Computed values

With HSE, we obtain for Al 2p3/2 in Al3CuP2Se2 (P-4m2, No. 115) a binding energy from the valence band top of 73.26 eV.
With r2SCAN+rVV10, we obtain for ThCu2K2Se4 (C2/m, No. 12) a mean Bader charge (K) of 0.80 e, a mean Bader charge (Cu) of 0.34 e, a mean Bader charge (Th) of 2.18 e and a mean Bader charge (Se) of -1.11 e.